Calculated properties

* Cm ScAl3N4(010) [wurtzite (11-20)] on Pm-3m KMgH3(110): r²SCAN+rVV10 work of separation 1.54 J/m², shortest distance across 1.66 Å, interface dipole -0.47 eV
* tetragonal MoSi2(110) grown on hexagonal WSe2(0001): r²SCAN+rVV10 (remark: this method failed a lab check: work of separation) work of separation 0.554 J/m²
* NaTl-type LiGa(111) grown on bcc V(111): r²SCAN+rVV10 work of separation 3.18 J/m², shortest distance across 2.60 Å, contact potential -0.94 eV
* rhombohedral Al2O3(01-12) grown on cubic RbBr(110): r²SCAN+rVV10 work of separation 0.462 J/m², shortest distance across 2.61 Å, interface dipole 1.10 eV
* Cr(110)–YF3(111) interface: r²SCAN+rVV10 (remark: this method failed a lab check: a work of adhesion's change between two substrates) work of separation 1.01 J/m², work of adhesion (at most twice the metal's surface energy) 1.01 J/m², contact angle 133 degrees
* trigonal TiS2(0001) grown on rhombohedral CaPdF6(01-12): r²SCAN+rVV10 work of separation 0.25 J/m², shortest distance across 2.92 Å, interface dipole -0.27 eV
* hexagonal LaCu2(0001) grown on TiO2(101) [I41/amd]: r²SCAN+rVV10 (remark: this method failed a lab check: work of separation) work of separation 2.05 J/m²
* hexagonal WN(10-10) grown on hexagonal LaGa2(10-12): r²SCAN+rVV10 work of separation 2.07 J/m², shortest distance across 2.36 Å, contact potential 2.44 eV
* L21 Co2FeAl(110) grown on perovskite CaSnO3(001): r²SCAN+rVV10 (remark: this method failed a lab check: work of separation) work of separation 2.31 J/m²
* hexagonal WC(10-11) grown on B2 TiTc(111): r²SCAN+rVV10 work of separation 5.48 J/m², shortest distance across 2.06 Å, contact potential -0.109 eV
* cubic Ar(110) grown on cubic InP(110): r²SCAN+rVV10 work of separation 0.11 J/m², shortest distance across 3.54 Å, interface dipole -0.29 eV
* P63/mmc Re(0001) on P42/mnm ZnF2(101): r²SCAN+rVV10 (remark: this method failed a lab check: work of separation) work of separation 1.20 J/m²
* rhombohedral BaGeF6(10-10) grown on tetragonal Zr3GeO8(001): r²SCAN+rVV10 work of separation 0.59 J/m², shortest distance across 2.38 Å, interface dipole -0.49 eV
* tetragonal HfO2(101) grown on scheelite-type ZrGeO4(112), coincidence cell 2: r²SCAN+rVV10 work of separation 2.98 J/m², shortest distance across 1.80 Å, interface dipole -0.0919 eV
* trigonal Ge2Sb2Te5(0001) grown on rhombohedral Sb2Te3(0001): r²SCAN+rVV10 work of separation 0.341 J/m², shortest distance across 3.89 Å, interface dipole -0.0175 eV
* rhombohedral Bi(0001) grown on anti-ThCr2Si2-type Gd2BiO2(001), coincidence cell 4: r²SCAN+rVV10 work of separation 1.72 J/m², shortest distance across 3.20 Å, contact potential 0.247 eV